r2SCAN gives Mg<sub>13</sub>Au<sub>2</sub> (P-1, no. 2) a partial DOS of Au 5d states at E<sub>F</sub> per eV and Au atom of 0.034.

r2SCAN gives Y<sub>3</sub>CBi (Cmmm, no. 65) a partial DOS of Y 4d states at E<sub>F</sub> per eV and Y atom of 0.70, a partial DOS of C 2p states at E<sub>F</sub> per eV and C atom of 0.073, a partial DOS of Bi 6s states at E<sub>F</sub> per eV and Bi atom of 0.023 and a partial DOS of Bi 6p states at E<sub>F</sub> per eV and Bi atom of 0.082.

r2SCAN predicts that Sc<sub>5</sub>Cu<sub>4</sub>Ga (P4/mmm, no. 123) has a partial DOS of Sc 3d states at E<sub>F</sub> per eV and Sc atom of 0.84, a partial DOS of Cu 3d states at E<sub>F</sub> per eV and Cu atom of 0.11, a partial DOS of Ga 4s states at E<sub>F</sub> per eV and Ga atom of 0.021 and a partial DOS of Ga 4p states at E<sub>F</sub> per eV and Ga atom of 0.30.

r2SCAN predicts that SrScZn<sub>2</sub> (P4/mmm, no. 123) has a partial DOS of Sr 4d states at E<sub>F</sub> per eV and Sr atom of 0.72, a partial DOS of Sc 3d states at E<sub>F</sub> per eV and Sc atom of 1.07 and a partial DOS of Zn 3d states at E<sub>F</sub> per eV and Zn atom of 0.010.

r2SCAN gives CaRh<sub>2</sub>Al<sub>9</sub> (P6/mmm, no. 191) a partial DOS of Ca 3d states at E<sub>F</sub> per eV and Ca atom of 0.14, a partial DOS of Rh 4d states at E<sub>F</sub> per eV and Rh atom of 0.093 and a partial DOS of Al 3p states at E<sub>F</sub> per eV and Al atom of 0.11.

r2SCAN predicts that Y<sub>2</sub>HfZrAs<sub>4</sub> (P2/m, no. 10) has a partial DOS of Y 4d states at E<sub>F</sub> per eV and Y atom of 0.38, a partial DOS of Hf 5d states at E<sub>F</sub> per eV and Hf atom of 0.79, a partial DOS of Zr 4d states at E<sub>F</sub> per eV and Zr atom of 1.11, a partial DOS of As 4s states at E<sub>F</sub> per eV and As atom of 0.007 and a partial DOS of As 4p states at E<sub>F</sub> per eV and As atom of 0.11.

r2SCAN gives Mg<sub>2</sub>Ir<sub>5</sub>SiB<sub>2</sub> (P4/mbm, no. 127) a partial DOS of Ir 5d states at E<sub>F</sub> per eV and Ir atom of 0.13, a partial DOS of Si 3p states at E<sub>F</sub> per eV and Si atom of 0.060 and a partial DOS of B 2p states at E<sub>F</sub> per eV and B atom of 0.060.

r2SCAN gives MgPd<sub>6</sub>Cu<sub>5</sub> (Cmmm, no. 65) a partial DOS of Pd 4d states at E<sub>F</sub> per eV and Pd atom of 0.15 and a partial DOS of Cu 3d states at E<sub>F</sub> per eV and Cu atom of 0.15.

r2SCAN predicts that NiGeTe (Pmn2<sub>1</sub>, no. 31) has a partial DOS of Ni 3d states at E<sub>F</sub> per eV and Ni atom of 0.45, a partial DOS of Ge 4s states at E<sub>F</sub> per eV and Ge atom of 0.085, a partial DOS of Ge 4p states at E<sub>F</sub> per eV and Ge atom of 0.22, a partial DOS of Te 5s states at E<sub>F</sub> per eV and Te atom of 0.040 and a partial DOS of Te 5p states at E<sub>F</sub> per eV and Te atom of 0.34.

r2SCAN predicts that Cu4AgAu3 (I4/mmm) has a partial DOS of Cu 3d states at E<sub>F</sub> per eV and Cu atom of 0.095, a partial DOS of Ag 4d states at E<sub>F</sub> per eV and Ag atom of 0.053 and a partial DOS of Au 5d states at E<sub>F</sub> per eV and Au atom of 0.091.

r2SCAN predicts that SrCaMgAg (F-43m, no. 216) has a partial DOS of Sr 4d states at E<sub>F</sub> per eV and Sr atom of 1.23, a partial DOS of Ca 3d states at E<sub>F</sub> per eV and Ca atom of 0.82 and a partial DOS of Ag 4d states at E<sub>F</sub> per eV and Ag atom of 0.038.

r2SCAN predicts that Ta<sub>2</sub>Pd<sub>9</sub>Cu (P4/mmm, no. 123) has a partial DOS of Ta 5d states at E<sub>F</sub> per eV and Ta atom of 0.38, a partial DOS of Pd 4d states at E<sub>F</sub> per eV and Pd atom of 0.12 and a partial DOS of Cu 3d states at E<sub>F</sub> per eV and Cu atom of 0.38.

r2SCAN predicts that Sc5ZrAl4 (P4/mmm) has a partial DOS of Sc 3d states at E<sub>F</sub> per eV and Sc atom of 0.70, a partial DOS of Zr 4d states at E<sub>F</sub> per eV and Zr atom of 1.10 and a partial DOS of Al 3p states at E<sub>F</sub> per eV and Al atom of 0.19.

r2SCAN gives Y<sub>6</sub>ZnSe<sub>5</sub> (C2/m, no. 12) a partial DOS of Y 4d states at E<sub>F</sub> per eV and Y atom of 0.51, a partial DOS of Zn 3d states at E<sub>F</sub> per eV and Zn atom of 0.021 and a partial DOS of Se 4p states at E<sub>F</sub> per eV and Se atom of 0.063.

r2SCAN gives SrPd6Ag6 (Immm) a partial DOS of Sr 4d states at E<sub>F</sub> per eV and Sr atom of 0.19, a partial DOS of Pd 4d states at E<sub>F</sub> per eV and Pd atom of 0.39 and a partial DOS of Ag 4d states at E<sub>F</sub> per eV and Ag atom of 0.039.

r2SCAN gives LaAg<sub>2</sub>Al<sub>2</sub> (P4/nmm, no. 129) a partial DOS of La 5d states at E<sub>F</sub> per eV and La atom of 1.22, a partial DOS of La 4f states at E<sub>F</sub> per eV and La atom of 0.088, a partial DOS of Ag 4d states at E<sub>F</sub> per eV and Ag atom of 0.086 and a partial DOS of Al 3p states at E<sub>F</sub> per eV and Al atom of 0.62.